DFT-r2SCAN run on SrIn2 intermetallic (Imma, no. 74) finished: Bader volume averaged over Sr sites = 21.9 Å3, Bader volume averaged over In sites = 33.9 Å3
DFT-r2SCAN run on Ca2MgIr2Sn3 intermetallic (Cm, no. 8) finished: DOS(EF) = 0.42 per eV per atom
DFT-r2SCAN run on 2H-MoS2 (P6_3/mmc, no. 194), vacancy on the S sublattice finished: E(0/-) - E_VBM = 0.63 eV, E(-/2-) - E_VBM = 1.20 eV
r2SCAN+rVV10 shifted to the HSE06 gap run on SiCCl3F3 (C2/m) finished: refractive index in the long-wavelength limit = 1.57, electronic dielectric constant = 2.47, n at 589 nm = 1.59, static electronic birefringence = 0.077, birefringence at 589 nm = 0.081, Abbe's number = 57